r2SCAN predicts that SnZn2SiAs4 (space group Ama2) has a unit cell volume of 752.8 Å³ and a number of formula units Z of 4.
revPBE+D3(BJ) gives Zn5Se4Te (space group I-4m2) a unit cell volume of 469.5 Å³ and a number of formula units Z of 2.
PET-OMat-S (machine-learned potential) predicts that GaSi3C3N (space group Pm) has a volume of the conventional unit cell (Z = 1) of 85.83 Å³.
r2SCAN gives intermetallic Mn7Pt9 (space group I4/mmm) a cell volume (32 atoms) of 473.6 Å³.
MACE-MPA-0 (machine-learned potential) predicts that MgNdPO (space group R-3m) has a conventional cell volume (hexagonal axes) of 452.2 Å³ and a number of atoms in the cell of 24.
SevenNet-0 (machine-learned potential) predicts that intermetallic AlPd6Au (space group P4/mmm) has a conventional cell volume of 125.2 Å³ and a number of atoms in the cell of 8.
r2SCAN gives intermetallic Ir2GaAl (space group P4/mmm) a unit cell volume of 54.59 Å³, a number of formula units Z of 1 and a volume per atom of 13.65 Å³.
PBEsol gives lithium beryllium silicide (LiBeSi) (space group P63/mmc) a unit cell volume (Z = 2) of 73.92 Å³.
r2SCAN predicts that Ti3Fe2Be (space group P4/mmm) has a unit-cell volume (6 atoms) of 75.84 Å³ and a volume per atom of 12.64 Å³.
r2SCAN+D4 gives C2H2O4 (space group P21/c) a volume of the unit cell of 146.7 Å³ and a number of atoms in the cell of 16.
r2SCAN predicts that Na3GeS3 (space group P21/c) has a unit cell volume of 632.0 Å³, a number of formula units Z of 4 and a volume per atom of 22.57 Å³.
r2SCAN predicts that intermetallic CrFe2Al (space group P4/mmm) (remark: doubtful) has a volume of the conventional unit cell (4 atoms) of 44.49 Å³.